L12 MnNi3 (Pm-3m) was studied in r2SCAN, where its slope of ln(magnetic moment) vs. ln(volume) equals 0.52 and its B equals 189 GPa.